DFT results

Ni2AlB2 [P2/m]; PBEsol+DMFT; electronic heat capacity coefficient γ 2.695 mJ/(mol K²)
PbRuO3 [Pnma]; PBEsol+DMFT; electronic heat capacity coefficient γ 23.480 mJ/(mol K²)
BaNi2P2 [I4/mmm, no. 139], +2.4% biaxial strain parallel to (001); PBEsol+DMFT; electronic heat capacity coefficient γ 8.840 mJ/(mol K²)
layered perovskite O4RuSr2 (001) surface [I4/mmm, no. 139], 12.7 Å thin film; PBEsol+DMFT; electronic heat capacity coefficient γ 18.935 mJ/(mol K²)
LiPd2Pt [P4/mmm, no. 123]; PBEsol+DMFT; electronic heat capacity coefficient γ 7.556 mJ/(mol K²)
RhCo3 [Imm2]; PBEsol+DMFT; electronic heat capacity coefficient γ 48.24 mJ/(mol K²)
Al3Pt4Ti [P4/mmm, no. 123]; PBEsol+DMFT; electronic heat capacity coefficient γ 11.664 mJ/(mol K²)
WNbGeSi3 [P4/mmm]; PBEsol+DMFT; electronic heat capacity coefficient γ 3.426 mJ/(mol K²)